First-principles data

Fe2MoO6 (space group C2) by r2SCAN+U, by a search for non-collinear orders -> net magnetisation with non-collinear spins allowed 0.00 μB per formula unit
Fe2GeO4 (space group Fd-3m) by r2SCAN+U, by a search for non-collinear orders -> net magnetisation with non-collinear spins allowed 0.00 μB per formula unit